Computed values

crystal	symmetry	functional	unit cell volume (8 atoms) [Å³]
Zr$_2$Ni$_2$GeSi$_3$	Pm	LAK	126.4